First-principles data

Task: estimate the r2SCAN+rVV10 result for CaCdVO3Te in P2_1, no. 4 (remark: the magnetic order is undecided).
Answer: highest magnetic moment on any atom 0.84 Bohr magnetons, net magnetization 0.05 T, absolute DOS spin polarization at EF 68 % and energy gain of the FM state over the most stable alternative spin configuration -8 meV per magnetic atom

Q: What does HSE give for the (010) surface of indium tantalum oxide InTaO4 in Pnc2, no. 30 (terminated by O over O, from the bulk band edges)?
A: The valence band maximum below the vacuum level is 9.9 eV.

Task: estimate the r2SCAN+rVV10 result for bilayer Mn2SbTe2.
Answer: interfacial normal stiffness 56.7 GPa/nm, in-plane interlayer spring constant per unit area (k∥) 14.1 GPa/nm and vertical separation Δz from the lower layer's top atom to the upper layer's bottom atom 3.051 Å

Task: estimate the HSE result for intermetallic Pd2AgSn in P4/mmm, no. 123.
Answer: N(E) within ~0.2 eV of EF 0.427 states/eV per atom

Q: What does r²SCAN give for intermetallic Zr4FeZn in P4/mcc, no. 124?
A: The average Zr Bader charge is 0.71 e, the average Fe Bader charge is -1.58 e and the average Zn Bader charge is -1.27 e.

Q: What does r²SCAN give for intermetallic CaTa2Ir2 in I4/mmm, no. 139?
A: The average Bader volume per Ca atom is 13.7 Å³, the average Bader volume per Ta atom is 16.1 Å³ and the average Bader volume per Ir atom is 28.5 Å³.

Q: What does r²SCAN give for the cesium technetium fluoride CsTcF6 in R-3m, no. 166?
A: The hole eff. mass (ab plane) is 23 m0 and the c-axis hole effective mass is 27 m0.

Q: What does HSE give for Y6Pb3O2 in I4/mmm?
A: The N(E) within ~0.4 eV of EF is 0.430 states/eV per atom.

Task: estimate the r²SCAN result for ReOs3 in P63/mmc.
Answer: average Re Bader charge 0.51 e and average Os Bader charge -0.17 e

Q: What does r2SCAN+U give for the tin vanadium fluoride Sn2VF6 in C2/c, no. 15?
A: The effective hole mass along a direction tilted 5° from the normal to the a–b plane is 41 m0.

Q: What does r²SCAN give for the barium strontium platinum boride BaSr2Pt7B2 in R-3m, no. 166?
A: The L* is 78, the CIELAB a* is 2, the CIELAB b* is 4 and the C* is 5.

Task: estimate the GGA-PBEsol result for intermetallic HfMn2Ni9 in P4/mmm, no. 123 (-1.5% uniaxial strain along [100]).
Answer: total magnetic moment per atom 0.7 μB per atom

Q: What does r2SCAN+rVV10 give for the strontium scandium phosphide Sr3ScP3 in P2_1/c, no. 14?
A: The calculated Eg (direct) is 1.89 eV.

Task: estimate the r2SCAN+U+rVV10 result for MnAl2I6Br2 in C2/m, no. 12.
Answer: DOS effective mass md* of the conduction band 2.1 m0, effective conduction band density of states (300 K) 7.7e+19 cm⁻³, energy offset of the next same-spin conduction band 0.07 eV, effective hole mass 1.8 m0, valence-band density-of-states effective mass 1.7 m0 and 300 K effective density of valence-band states NV 5.8e+19 cm⁻³

Q: What does r²SCAN give for the copper oxide Cu2O in P4_2/mnm, no. 136?
A: The N(E) within ~0.2 eV of EF is 0.094 states/eV per atom.

Q: What does r²SCAN give for the calcium hafnium oxide CaHfO3 in R-3, no. 148 (at 300 K)?
A: The frequency at 50% cumulative lattice thermal conductivity is 56 cm^-1 and the frequency at 90% cumulative lattice thermal conductivity is 185 cm^-1.

Task: estimate the r2SCAN with HSE06 band edges result for a film of Cu3Fe on amorphous ZrO2 (remark: a learned potential made the glass; doubtful).
Answer: p-type barrier height 3.835 eV

Q: What does r2SCAN+SOC give for La2Ti2O5Se2 in C2/m, no. 12 (remark: The undoped crystal's own electrons and holes change the coefficient by 10 μV/K or more up to 10¹⁸ per cm³ at 900 K, and the second set's often at heavier doping and lower temperature too. Those values hang on the gap, and on giving electrons and holes the same relaxation time. r2SCAN usually makes a gap too narrow. HSE06 gives these bands a gap of 1.50 eV)?
A: The intrinsic conductivity normalised by the scattering time τ along the axis of highest σ at 600 K is 0.0036 ×10¹⁸ per Ω m s, the intrinsic conductivity normalised by the scattering time τ along the axis of highest σ at 900 K is 0.078 ×10¹⁸ per Ω m s, the electrical conductivity divided by relaxation time (undoped, second-best conducting axis, 600 K) is 0.0032 ×10¹⁸ per Ω m s, the electrical conductivity divided by relaxation time (undoped, second-best conducting axis, 900 K) is 0.071 ×10¹⁸ per Ω m s, the undoped σ/τ along the least conducting axis at 600 K is 3.4e-05 ×10¹⁸ per Ω m s and the undoped σ/τ along the least conducting axis at 900 K is 0.0010 ×10¹⁸ per Ω m s.

Task: estimate the r2SCAN+D4 result for a freestanding sheet of indium bismuth telluride InBi2Te4 in R-3m, no. 166 (2 layers).
Answer: cleavage energy 0.3 J/m^2

Q: What does HSE06+D3(BJ) give for Al2TeSeAt2 in P-1, no. 2?
A: The hole conductivity effective mass (directional harmonic mean) is 0.499 m0 and the AlSeAt–AlTeAt mixing energy (C2/m endmembers as reference) is 3.866 meV/atom.

Task: estimate the HSE result for the palladium gold antimonide Pd5AuSb in P4/mmm, no. 123.
Answer: N(E) within ~0.2 eV of EF 0.334 states/eV per atom

Q: What does PBEsol+DMFT give for the strontium copper oxide Sr2Cu3O5 in Immm, no. 71 (-1.5% biaxial strain in the (001) plane)?
A: The highest long-lived on-site d-electron moment in the paramagnetic (PM) phase is 0.768 Bohr magnetons and the largest instantaneous d-shell magnetic moment is 0.949 Bohr magnetons.

Task: estimate the r2SCAN+rVV10 result for the sodium gold antimonide Na2AuSb in Cmcm, no. 63 (at 300 K).
Answer: 100 × F_cubic/F_harmonic at classical thermal displacements 27, Γ_4ph as a percentage of Γ_total for heat-carrying phonons 21 and percent of lattice heat conduction due to interband phonon tunneling 13

Task: estimate the r²SCAN result for Cu2In2SeS3 in C2.
Answer: bulk elastic modulus 70 GPa

Q: What does r2SCAN+SOC give for LaPtSbO6 in P312?
A: The SOC-induced valence-band spin splitting is 120 meV and the conduction-band spin splitting is 130 meV.

Task: estimate the revTPSS result for CuAu-I-type MnPt.
Answer: mass density 14.69 g/cm3 and density of states at the Fermi level 0.11 per eV per atom

Q: What does r²SCAN give for Y2Al3Sn in Pmm2?
A: The electron occupation of the 4d subshell per yttrium atom is 2.2, the occupied Y 4d band center relative to the Fermi level is -1.93 eV, the electron occupation of the 3p subshell per aluminum atom is 2.3, the occupied Al 3p band center relative to the Fermi level is -2.88 eV, the electron occupation of the 5s subshell per tin atom is 1.2 and the occupied Sn 5s band center relative to the Fermi level is -8.57 eV.

Task: estimate the r2SCAN+rVV10 result for Ca5Al2Bi6 in Pbam.
Answer: shortest Al–Bi bond length 2.77 Å and shortest Ca–Bi bond length 3.17 Å

Task: estimate the r2SCAN+rVV10 result for Pb2AcInTe4 in I-4m2.
Answer: calculated energy gap including spin-orbit interaction 0.00 eV

Q: What does r2SCAN+rVV10 give for Sr5Sn2P6 in Pbam (at 300 K)?
A: The lattice thermal conductivity (κl) along [100] is 2.3 W m⁻¹ K⁻¹, the κL,b is 2.3 W m⁻¹ K⁻¹ and the LTC along the c-axis is 4.7 W m⁻¹ K⁻¹.

Task: estimate the r²SCAN result for intermetallic SrTi2Ir2 in I4/mmm, no. 139.
Answer: DOS at the Fermi level 0.86 per eV per atom

Task: estimate the r²SCAN result for intermetallic Zr3Ni2IrAl3 in P-62m, no. 189.
Answer: electric field gradient (EFG) Vzz at zirconium nuclei -1.62 ×10²¹ V/m², Zr quadrupolar asymmetry parameter ηQ 0.41, abs(CQ) for Zr 6.88 MHz, highest NQR transition frequency for Zr 2.00 MHz, electric field gradient (EFG) Vzz at nickel nuclei 5.85 ×10²¹ V/m² and Ni quadrupolar asymmetry parameter ηQ 0.00